Simulation summary

Task: estimate the r²SCAN+rVV10 result for AuLaBaS3 (space group Cmcm, orthorhombic).
Answer: ΔE_f -1.89 eV atom⁻¹